Simulation summary

[MS0] ScAgLi₂ (space group Fm-3m): conventional cell volume (16 atoms) = 272.0 Å³
[r²SCAN] W₃Mo₅N₈ (space group P-3m1) (remark: doubtful: the cells may differ in a second way, such as a distortion that only some of them made, so their differences needn't come from the stated change): cell volume = 160.7 Å³, number of formula units Z = 1
[r²SCAN] SrAuSb (space group P63/mmc): unit cell volume (Z = 2) = 169.7 Å³
[r2SCAN+rVV10] IrWSe₄ (space group Cm): conventional cell volume (12 atoms) = 259.2 Å³, volume per atom = 21.60 Å³
[OFR2] sphalerite ZnTe: conventional cell volume (8 atoms) = 222.0 Å³
[r2SCAN+SOC] CuAl2-type Ta₂Ni: volume of the conventional unit cell = 185.2 Å³, number of formula units Z = 4, volume per atom = 15.43 Å³
[LDA] Ca₄SiGe (space group R-3m): unit-cell volume (hexagonal axes) = 515.3 Å³, number of formula units Z = 3
[LDA] Zn2Hg3Te5 (space group I-4m2): cell volume V = 617.5 Å³, number of formula units Z = 2
[r²SCAN] FeCo₆ (space group R-3): unit cell volume (hexagonal axes) = 233.1 Å³, number of atoms in the cell = 21
[r²SCAN] Y₅Ni₂Sb (space group I4/mcm): cell volume V = 783.7 Å³, number of formula units Z = 4
[PET-OMAD-S (machine-learned potential)] NaLiSrGeS₄ (space group I-4): conventional cell volume (Z = 2) = 346.7 Å³
[GGA-PBEsol] Cd₂OS (space group Cm): volume of the unit cell = 316.4 Å³, number of atoms in the cell = 16, volume per atom = 19.77 Å³
[MACE-MPA-0 (machine-learned potential)] CuGaSnSe₄ (space group I-4): cell volume V (Z = 2) = 362.3 Å³, volume per atom = 25.88 Å³
[MACE-MPA-0 (machine-learned potential)] ZnHgTe2 (space group P-4m2): cell volume V = 133.3 Å³, number of formula units Z = 1, volume per atom = 33.31 Å³
[GGA-PBEsol] Mg2PtZn3 (space group R-3m): unit cell volume (hexagonal axes) = 283.3 Å³, number of atoms in the cell = 18
[GGA-PBEsol] Li4TiSnO6 (space group C2/m): unit cell volume (Z = 2) = 234.9 Å³, volume per atom = 9.786 Å³
[PBEsol+U] SnO (space group Fm-3m): unit cell volume = 130.0 Å³, number of atoms in the cell = 8
[PBE+D3(BJ)] InSbSe₃ (space group C2/m): volume of the conventional unit cell (20 atoms) = 511.1 Å³
[r²SCAN] CrAl₄ (space group Cm): unit cell volume (Z = 6) = 445.5 Å³
[GGA-PBEsol] As₄Te₃ (space group C2/m): unit-cell volume = 349.3 Å³, number of atoms in the cell = 14
[r²SCAN] CaZnSbH (space group R-3m): unit cell volume (hexagonal axes, 24 atoms) = 515.3 Å³
[HSE] Ca₆C₃N₂ (space group Ibca): volume of the conventional unit cell (Z = 8) = 1693 Å³, volume per atom = 19.24 Å³
[GGA-PBE] LaBiV2O8 (space group I-4m2): volume of the unit cell = 367.8 Å³, number of atoms in the cell = 24
[PET-OMat-S (machine-learned potential)] VW₂ (space group I4/mmm): conventional cell volume = 91.13 Å³, number of formula units Z = 2, volume per atom = 15.19 Å³
[HSE12s] Sr2SnPbSi (space group Pm): unit-cell volume = 157.9 Å³, number of formula units Z = 1
[r2SCAN-L] CaZr₂Ru₂ (space group I4/mmm): unit cell volume (10 atoms) = 222.6 Å³
[GGA-PBE] SmTl (space group P4/mmm): unit-cell volume = 57.44 Å³, number of formula units Z = 1
[TPSS] BaSrCl₄ (space group P4/mmm): unit-cell volume = 187.8 Å³, number of formula units Z = 1
[EAM (force field)] CoPt₃Cu₃ (space group R3m): unit cell volume (hexagonal axes) = 277.7 Å³, number of formula units Z = 3, volume per atom = 13.22 Å³
[GGA-PBEsol] CsPbH (space group P21/m): conventional cell volume = 205.2 Å³, number of atoms in the cell = 6
[r2SCAN+D3(BJ)] NbPt3S6Se2 (space group P3m1): unit cell volume = 237.9 Å³, number of formula units Z = 1
[SevenNet-0 (machine-learned potential)] Sc₆ReO₁₂ (space group R-3): unit cell volume (hexagonal axes) = 661.4 Å³, number of atoms in the cell = 57